Formula & Symmetry & Functional & Remark & Result \\
\hline
alpha-dilithium oxide & - & revPBE+D3 & - & volume of the unit cell (Z = 4) 89.88 Å³ \\
Pd3Ga & Pm-3m & DFT (LDA) & - & volume of the unit cell 55.88 Å³; number of formula units Z 1 \\
scheelite calcium wolframate & - & SCAN & - & volume of the unit cell 309.1 Å³; number of atoms in the cell 24; volume per atom 12.88 Å³ \\
KTlO & C2/m, #12 & optB86b-vdW & - & volume of the unit cell 278.2 Å³; number of atoms in the cell 12 \\
NbTiN2 & P-6m2, #187 & MACE-MPA-0 (machine-learned potential) & - & volume of the unit cell (Z = 1) 40.64 Å³ \\
CaThSc2Si2 & P4/nmm, #129 & DFT-r2SCAN & - & volume of the unit cell (12 atoms) 290.2 Å³ \\
Ti3O4 & Fmm2, #42 & r2SCAN+U & - & volume of the unit cell 293.7 Å³; number of formula units Z 4; volume per atom 10.49 Å³ \\
L12 NiPt3 & Pm-3m, #221 & HSE12s & doubtful & volume of the unit cell (Z = 1) 57.56 Å³ \\
NbMn4Pb & F-43m, #216 & HSE12s & - & volume of the unit cell 477.2 Å³; number of formula units Z 4; volume per atom 19.88 Å³ \\
Cd2Hg2ZnSe5 & Imm2 & PET-OMat-S (machine-learned potential) & - & volume of the unit cell (20 atoms) 578.4 Å³ \\
Ni2TeO6 & P-31m & DFT-r2SCAN & - & volume of the unit cell (Z = 1) 87.03 Å³ \\
TaPd2Al & P4/mmm, #123 & DFT-PBEsol & - & volume of the unit cell 59.43 Å³; number of formula units Z 1 \\
LiZnGe & P63/mmc & DFT-PBEsol & - & volume of the unit cell (Z = 2) 94.34 Å³; volume per atom 15.72 Å³ \\
Co2VGa & Fm-3m & DFT-r2SCAN & - & volume of the unit cell (16 atoms) 187.0 Å³ \\
Cu2CdSiS2Te2 & C2 & DFT-r2SCAN & - & volume of the unit cell 371.5 Å³; number of formula units Z 2 \\
SiTe4 & P-4, #81 & DFT-r2SCAN & - & volume of the unit cell (Z = 1) 184.1 Å³; volume per atom 36.81 Å³ \\